orthorhombic TiSnPb2S6 [Amm2] by PET-OMat-S (machine-learned potential) => unit-cell volume 589.6 Å³, number of atoms in the cell 20
triclinic SAt [P-1] by HSE06+D3(BJ) => unit-cell volume 142.0 Å³, number of formula units Z 2
orthorhombic MoO3 [Ima2] by r2SCAN+rVV10 => unit-cell volume (16 atoms) 214.4 Å³
cubic IrScBa2O6 [Fm-3m] by r²SCAN => unit-cell volume 540.4 Å³, number of atoms in the cell 40
monoclinic Al2Ga2SiO8 [C2/m] by GGA-PBEsol => unit-cell volume (26 atoms) 264.1 Å³, volume per atom 10.16 Å³
orthorhombic CdYCsSe3 [Cmcm] by r²SCAN => unit-cell volume 770.6 Å³, number of formula units Z 4, volume per atom 32.11 Å³
tetragonal AlCoBi2O6 [P4/mmm] by MACE-MPA-0 (machine-learned potential) => unit-cell volume 111.3 Å³, number of atoms in the cell 10
NaBaCeAsO6 [F-43m] by GGA-PBEsol => unit-cell volume (40 atoms) 540.7 Å³
Ti4MoCu3 [P4/mmm] by EAM (force field) => unit-cell volume (Z = 1) 121.9 Å³
GeAs [I4mm] by r²SCAN => unit-cell volume 81.56 Å³, number of atoms in the cell 4
Sc2SnO2 [I4/mmm] by r²SCAN => unit-cell volume (Z = 2) 170.8 Å³
rhombohedral Cr7SbO12 [R-3] by r2SCAN+U+rVV10 => unit-cell volume (hexagonal axes, 120 atoms) 1303 Å³, volume per atom 10.86 Å³
cubic Ir2Ce [Fd-3m] by GGA-PBEsol => unit-cell volume 426.5 Å³, number of atoms in the cell 24, volume per atom 17.77 Å³
tetragonal GaAlNi4Ti2 [P4/mmm] by r²SCAN => unit-cell volume 101.0 Å³, number of atoms in the cell 8
theta-Ni2Si by GGA-PBEsol => unit-cell volume (Z = 2) 63.72 Å³
hexagonal AlMo4SiN2 [P-6m2] by r²SCAN => unit-cell volume 99.84 Å³, number of atoms in the cell 8
tetragonal Ga3Co [P42/mnm] by MACE-MPA-0 (a learned potential that was trained on PBE), at its own relaxed structure and not DFT's => unit-cell volume (Z = 4) 250.4 Å³
tetragonal FeNaI4 [I-4] by GGA-PBEsol (remark: not the ground state) => unit-cell volume (Z = 2) 518.9 Å³
LaMo2SbO9 [C2/c] by r²SCAN => unit-cell volume (104 atoms) 1779 Å³, volume per atom 17.11 Å³
rhombohedral SnLiF3 [R3m] by r2SCAN+rVV10 => unit-cell volume (hexagonal axes, Z = 3) 193.4 Å³
AgBiV2O7 [C2] by GGA-PBEsol => unit-cell volume (Z = 2) 327.7 Å³
rhombohedral AsI3 [R-3] by optB86b-vdW (remark: it relaxed far from the starting structure) => unit-cell volume (hexagonal axes) 882.2 Å³, number of formula units Z 6, volume per atom 36.76 Å³
monoclinic In2SrBa2Sb4 [C2/m] by r2SCAN+rVV10 => unit-cell volume (18 atoms) 632.5 Å³
hexagonal PtIrMg4Si2 [P-6m2] by r²SCAN => unit-cell volume 133.4 Å³, number of atoms in the cell 8